Simulation summary

At the r2SCAN level, Tl2BiInBr6 (R3) shows a r2SCAN gap without the coupling of 2.18 eV. At the r2SCAN level, FePtSb2Zr2 (I-42d, No. 122) shows a r2SCAN gap without the coupling of 1.20 eV.